DFT results

SrS2 (space group I4/mcm), temperature: 300, carriers: holes, doping: 19; r2SCAN; electronic permittivity, as AMSET was given it: 5.0
xenotime-type scandium(III) phosphate; r2SCAN+rVV10 (remark: without LO-TO splitting); highest zone-center phonon: 1086 cm⁻¹
MgCu$_2$ (space group P6/mmm); PBEsol; resistivity from phonons at 300 K (in the basal plane): 4.926 μΩ cm; resistivity from phonons at 300 K (along c): 7.695 μΩ cm; electron-phonon coupling constant λ: 0.378; electrons' mean free path at 300 K: 13.93 nm; vs lab value: MgCu2 (Fd-3m): resistivity = 5.24 μΩ cm (298 K, printed as conductivity)
CaMg3Se4 (space group P3m1); r2SCAN; calculated band gap: 1.50 eV